Calculated properties

[DFT (r2SCAN)] lithium silver technetium fluoride Li2AgTcF8 [Cmmm, orthorhombic]: density of states effective mass for electrons = 6.9 m₀, 300 K effective density of conduction-band states NC = 4.5e+20 cm⁻³, CB1–CB2 separation within the CBM spin channel = 1.71 eV, effective hole mass = 29 m₀, valence-band density-of-states effective mass = 22 m₀, effective DOS Nv (T = 300 K) = 2.6e+21 cm⁻³
[DFT (r2SCAN)] cesium sodium rhenium hydride CsNaReH9 [Pnma, orthorhombic]: density of states effective mass for electrons = 2.9 m₀, 300 K effective density of conduction-band states NC = 1.2e+20 cm⁻³, energy separation between the two lowest conduction bands = 0.00 eV, effective hole mass = 3.6 m₀, valence-band density-of-states effective mass = 3.9 m₀, effective DOS Nv (T = 300 K) = 1.9e+20 cm⁻³
[DFT (r2SCAN)] MgNb2Rh3Bi3 [Cc]: density of states effective mass for electrons = 0.79 m₀, 300 K effective density of conduction-band states NC = 1.8e+19 cm⁻³, energy separation between the two lowest conduction bands = 0.25 eV, effective hole mass = 2.4 m₀, valence-band density-of-states effective mass = 6.1 m₀, effective DOS Nv (T = 300 K) = 3.8e+20 cm⁻³
[DFT (r2SCAN)] KPrO2 [R-3m]: density of states effective mass for electrons = 1.6 m₀, 300 K effective density of conduction-band states NC = 4.9e+19 cm⁻³, energy separation between the two lowest conduction bands = 2.15 eV, effective hole mass = 2.8 m₀, valence-band density-of-states effective mass = 8.1 m₀, effective DOS Nv (T = 300 K) = 5.8e+20 cm⁻³
[r²SCAN+rVV10] La2SiAt2 [P-3m1, trigonal]: density of states effective mass for electrons = 1.2 m₀, 300 K effective density of conduction-band states NC = 3.5e+19 cm⁻³, energy separation between the two lowest conduction bands = 1.73 eV, effective hole mass = 1.1 m₀, valence-band density-of-states effective mass = 4.9 m₀, effective DOS Nv (T = 300 K) = 2.7e+20 cm⁻³
[r²SCAN+U] rubidium cobalt neptunium oxide Rb2CoNpO6 [I4/mmm, tetragonal]: density of states effective mass for electrons = 44 m₀, 300 K effective density of conduction-band states NC = 7.4e+21 cm⁻³, CB1–CB2 separation within the CBM spin channel = 0.00 eV, effective hole mass = 2.3 m₀, valence-band density-of-states effective mass = 5.5 m₀, effective DOS Nv (T = 300 K) = 3.3e+20 cm⁻³
[DFT (r2SCAN)] K3ScF6 [P21/c]: density of states effective mass for electrons = 0.60 m₀, 300 K effective density of conduction-band states NC = 1.2e+19 cm⁻³, energy separation between the two lowest conduction bands = 0.17 eV, effective hole mass = 27 m₀, valence-band density-of-states effective mass = 26 m₀, effective DOS Nv (T = 300 K) = 3.3e+21 cm⁻³
[r²SCAN+U] Bi5MnFe4O15 [P1]: density of states effective mass for electrons = 10 m₀, 300 K effective density of conduction-band states NC = 8.5e+20 cm⁻³, CB1–CB2 separation within the CBM spin channel = 0.63 eV, exchange splitting between the conduction band minima of the two spin channels = 0.04 eV, effective hole mass = 11 m₀, valence-band density-of-states effective mass = 6.8 m₀